Ca3Ag2Zn4 (space group C2/m)
functional: r²SCAN
unit cell volume (Z = 2): 400.0 Å³

stannite-type SnCoCu₂S₄
functional: r2SCAN+rVV10
unit cell volume: 305.6 Å³
number of atoms in the cell: 16

WSeTe (space group Pm, no. 6)
functional: HSE06+D3(BJ)
unit cell volume: 128.3 Å³
number of formula units Z: 2

TiMnRhSi (space group F-43m)
functional: HSEsol
unit cell volume: 195.0 Å³
number of formula units Z: 4

ordered Mg₀.₇₅Hg₀.₂₅Se (space group P4̄3m, no. 215)
functional: PBE0
unit cell volume: 215.9 Å³
number of atoms in the cell: 8

HgCd₂S₂Se (space group P3m1, no. 156)
functional: Stillinger-Weber (force field)
unit cell volume (12 atoms): 310.2 Å³

V₂Sb (space group I4/mmm, no. 139)
functional: r2SCAN-L
unit cell volume (6 atoms): 94.60 Å³

hexagonal TaSi₂
functional: LDA
unit cell volume (Z = 3): 125.9 Å³

BaTiTa2O8 (space group P-3m1)
functional: HSE
unit cell volume (12 atoms): 204.2 Å³

Mn₂CdO₈ (space group P3̄m1, no. 164)
functional: r2SCAN+rVV10
unit cell volume: 147.7 Å³
number of formula units Z: 1

ZnIr₂Zr (space group P4/mmm, no. 123)
functional: r²SCAN
unit cell volume: 62.02 Å³
number of atoms in the cell: 4
volume per atom: 15.51 Å³

SnPtLa (space group P6̄m2, no. 187)
functional: rMS-RPBEl
unit cell volume: 74.35 Å³
number of formula units Z: 1

CuInTe2 (space group I-42d)
functional: MACE-MPA-0 (machine-learned potential)
unit cell volume (Z = 4): 501.0 Å³

PbCdTeO6 (space group P-31c)
functional: r²SCAN
unit cell volume: 241.4 Å³
number of atoms in the cell: 18

VTiLa₆O₁₂ (space group P6̄2m, no. 189)
functional: GGA-PBEsol
unit cell volume: 395.1 Å³
number of formula units Z: 1
volume per atom: 19.75 Å³

In₄Bi₃LaO₁₂ (space group Pm, no. 6)
functional: MACE-MPA-0 (machine-learned potential)
unit cell volume (20 atoms): 285.5 Å³
volume per atom: 14.27 Å³

Ni₂Gd₂Mg (space group P4/mbm, no. 127)
functional: PBE+U
unit cell volume (10 atoms): 208.1 Å³
volume per atom: 20.81 Å³

AlAgSe₂ (space group P3m1, no. 156)
functional: PET-MAD-S 1.6 (machine-learned potential)
unit cell volume (4 atoms): 85.76 Å³
volume per atom: 21.44 Å³

NdTlTe₂ (space group R3̄m, no. 166)
functional: r2SCAN+rVV10
unit cell volume (hexagonal axes): 432.7 Å³
number of atoms in the cell: 12
volume per atom: 36.06 Å³

AgRb₅O₂Te (space group P4/mmm, no. 123)
functional: r²SCAN
unit cell volume: 308.1 Å³
number of formula units Z: 1
volume per atom: 34.23 Å³

ordered Al₀.₅In₀.₅N (space group Pmn2₁, no. 31)
functional: GGA-PBEsol
unit cell volume: 101.9 Å³
number of atoms in the cell: 8
volume per atom: 12.74 Å³

LaK₂RbBr₆ (space group R3, no. 146)
functional: MACE-MPA-0 (machine-learned potential)
unit cell volume (hexagonal axes, Z = 3): 1309 Å³

PdCo (space group P3̄m1, no. 164)
functional: r²SCAN
unit cell volume: 52.32 Å³
number of atoms in the cell: 4

cubic Laves phase Al₂La (space group Fd3̄m, no. 227)
functional: LAK
unit cell volume (24 atoms): 549.8 Å³
volume per atom: 22.91 Å³